Calculated properties

| Compound | Space group | Functional | Result |
|---|---|---|---|
| TlIn5GaO9F3 | P1, no. 1 | r2SCAN+rVV10 | cell volume 233.7 Å³; number of formula units Z 1; volume per atom 12.30 Å³ |
| LaCu3S3 | R-3 | HSE06+D3 | conventional cell volume (hexagonal axes, 42 atoms) 758.5 Å³; volume per atom 18.06 Å³ |